| Crystal | Space group | Theory | Result |
|---|---|---|---|
| CdZnS2 | P63mc | Stillinger-Weber (force field) | volume of the conventional unit cell (8 atoms) 177.2 Å³ |
| Sc2LiAl2 | P4/mbm | PBEsol | volume of the conventional unit cell (Z = 2) 197.6 Å³ |
| CuGa7Ti8O28 | P1 | HSE06 | volume of the conventional unit cell (Z = 1) 556.2 Å³ |
| KCO2H | Cmcm | r2SCAN | volume of the conventional unit cell (Z = 4) 272.4 Å³ |